| crystal | space group | system | theory | remark | result |
|---|---|---|---|---|---|
| orthorhombic Fe$_2$MgB$_6$ | Immm | - | r2SCAN | metallic, and in good metals electrons carry most of the heat | bulk over shear modulus 1.58; longitudinal sound speed 9.32 km/s; transverse sound speed 5.46 km/s; mean sound speed 6.05 km/s; Debye temperature 885 K; minimum lattice thermal conductivity 2.7 W/(m K) |
| monoclinic CrBaTeO$_6$ | C2 | - | r2SCAN | - | shear modulus 37.8 GPa; Young's modulus 101 GPa; Poisson ratio 0.33; density 5.16 g/cm³; hydrostatic bulk modulus 92.3 GPa; universal anisotropy index 2.6 |
| tetragonal ordered W$_{0.5}$Mo$_{0.5}$Si$_{1.75}$Ge$_{0.25}$ | I4mm | at a pressure of 4.5 GPa | optB88-vdW | - | density of states within about 0.4 eV of the Fermi level 0.145 states/eV per atom |
| Y2Pt6P | C2/m | neutral Pt vacancy (next to 1 P), 36-atom cell | HSE06 | - | density of states within about 0.4 eV of the Fermi level 0.316 states/eV per atom |
| orthorhombic IrLi$_2$Cl$_6$ | Pnnm | - | r2SCAN | - | calculated band gap 0.13 eV |
| Hf$_3$Te$_2$(001)/GaP(110) interface | - | - | r2SCAN+rVV10 | - | shortest distance across 3.38 Å; interface dipole -0.511 eV |
| tetragonal AgBO$_2$ | I$\bar{4}$2d | - | r2SCAN | signs depend on the cell's orientation | electrons' part of the Pockels coefficient (r63) 0.23 pm/V; electrons' part of the Pockels coefficient (r41) 0.23 pm/V |
| rhombohedral PbLa$_2$SrO$_6$ | R$\bar{3}$ | - | SevenNet-l3i5 (machine-learned potential) | without LO-TO splitting | highest zone-center phonon 526 cm-1 |